Simulation summary

CaSnS₃ (space group P2₁/c, no. 14) / r2SCAN+rVV10 / volume of the unit cell (20 atoms): 514.4 Å³
fluorite-type platinum dialuminide / r2SCAN+rVV10 / volume of the unit cell (12 atoms): 204.1 Å³
Ru₄SnSi₃ (space group R3, no. 146) / MACE-MPA-0 (machine-learned potential) / volume of the unit cell (hexagonal axes): 345.7 Å³ / number of formula units Z: 3 / volume per atom: 14.40 Å³
2H delafossite silver aluminate / r2SCAN / volume of the unit cell (Z = 2): 87.98 Å³